Calculated properties

Calculations on cubic Al4 Fe1 Hg1 Se8 [No. 216] with DFT-PBE yield a unit-cell volume of 1277 Å³ and a number of atoms in the cell of 56.
Calculations on tetragonal Be3 Se4 Zn1 [No. 121] with r²SCAN+rVV10 yield a unit-cell volume (Z = 2) of 292.8 Å³.
Calculations on triclinic Au1 Hf1 In1 Nb3 [No. 1] with DFT-r2SCAN yield a unit-cell volume of 226.5 Å³ and a number of formula units Z of 2.
With SevenNet-0 (machine-learned potential), we obtain for orthorhombic Hf3 O8 V1 [No. 71] a unit-cell volume (24 atoms) of 292.5 Å³.
Calculations on orthorhombic Bi4 Ni2 O9 [No. 33] with r²SCAN+U yield a unit-cell volume of 794.4 Å³ and a number of formula units Z of 4.
With HSE06+D3, we obtain for monoclinic Li2 Se3 Sn1 [No. 9] a unit-cell volume of 573.4 Å³ and a number of formula units Z of 4.
Calculations on orthorhombic Ba1 I1 O2 P1 [No. 63] with r²SCAN+D3(BJ) yield a unit-cell volume of 452.4 Å³ and a number of formula units Z of 4.
With r²SCAN+rVV10, we obtain for PbFCl-type SrIF a unit-cell volume of 158.3 Å³ and a number of atoms in the cell of 6.
Calculations on cubic Mo3 N6 O6 Sr3 Y2 [No. 206] with DFT-r2SCAN yield a unit-cell volume of 2442 Å³ and a number of formula units Z of 8.
With DFT-r2SCAN, we obtain for orthorhombic Ag1 Ga1 S4 Zn2 [No. 31] a unit-cell volume (Z = 2) of 328.2 Å³ and a volume per atom of 20.51 Å³.
Calculations on orthorhombic Ni1 Ru5 [No. 31] with DFT-PBE yield a unit-cell volume of 160.5 Å³ and a number of atoms in the cell of 12.
With PET-OMat-S (machine-learned potential), we obtain for tetragonal Ag3 Ni1 [No. 123] a unit-cell volume of 63.65 Å³, a number of formula units Z of 1 and a volume per atom of 15.91 Å³.
With MACE-MPA-0 (machine-learned potential), we obtain for monoclinic C4 Mo1 Nb1 Zr2 [No. 12] a unit-cell volume of 190.2 Å³ and a number of atoms in the cell of 16.
Calculations on monoclinic Ag5 Ga3 [No. 12] with PET-OMat-S (machine-learned potential) yield a unit-cell volume of 283.9 Å³, a number of formula units Z of 2 and a volume per atom of 17.74 Å³.
Calculations on tetragonal B1 Be4 [No. 129] with DFT-r2SCAN yield a unit-cell volume of 78.53 Å³ and a number of atoms in the cell of 10.
Calculations on orthorhombic Cu3 Ni1 O6 [No. 65] with r²SCAN+rVV10 yield a unit-cell volume of 192.9 Å³ and a number of atoms in the cell of 20.
With DFT-PBEsol, we obtain for SrCaAuAs [F-43m] a unit-cell volume of 395.9 Å³ and a number of formula units Z of 4.
Calculations on hexagonal C2 Hf3 Pb1 [No. 194] with DFT-r2SCAN yield a unit-cell volume of 192.8 Å³ and a number of formula units Z of 2.
With SCAN, we obtain for tetragonal Mg1 Pb3 S4 [No. 123] a unit-cell volume of 197.3 Å³ and a number of atoms in the cell of 8.
With DFT-r2SCAN, we obtain for monoclinic C4 Co1 Pr3 [No. 12] a unit-cell volume of 263.2 Å³ and a number of atoms in the cell of 16.
Calculations on MgCr2Si2 [I4/mmm] with DFT-r2SCAN yield a unit-cell volume (Z = 2) of 160.0 Å³ and a volume per atom of 16.00 Å³.
With r²SCAN+rVV10, we obtain for tetragonal Cd1 Ni6 Ta1 [No. 123] a unit-cell volume of 96.57 Å³ and a number of atoms in the cell of 8.
With r²SCAN+rVV10, we obtain for triclinic C₁₃H₁₃BrF₃NO₅ [No. 2] a unit-cell volume (Z = 2) of 732.2 Å³.
Calculations on orthorhombic Co1 Ni1 Pt1 Si3 [No. 25] with PET-OMat-S (machine-learned potential) (remark: doubtful: it relaxed to a cell whose proportions differ from the given one's by over 8%) yield a unit-cell volume (Z = 1) of 82.79 Å³.
With DFT-r2SCAN, we obtain for Cd2Zn2S3Se [R3m] a unit-cell volume (hexagonal axes) of 557.1 Å³ and a number of formula units Z of 3.
Calculations on cubic O4 Sn1 W1 [No. 198] with DFT-r2SCAN yield a unit-cell volume of 398.9 Å³ and a number of atoms in the cell of 24.
Calculations on In2AlSbAs2 [I-4m2] with DFT-PBEsol yield a unit-cell volume of 338.8 Å³ and a number of atoms in the cell of 12.
With r²SCAN+rVV10, we obtain for hexagonal Cr1 Hf2 N1 [No. 194] (remark: not the ground state) a unit-cell volume (Z = 2) of 122.0 Å³.
Calculations on hcp Sc with DFT-PBE yield a unit-cell volume (2 atoms) of 49.32 Å³.
With MEAM (force field), we obtain for bcc Fe a unit-cell volume of 23.48 Å³ and a number of atoms in the cell of 2.
With r²SCAN+D4, we obtain for monoclinic Bi2 S2 Se1 [No. 11] a unit-cell volume (10 atoms) of 291.7 Å³.
With DFT-r2SCAN, we obtain for wurtzite CdSe [P63mc] a unit-cell volume (Z = 2) of 115.5 Å³.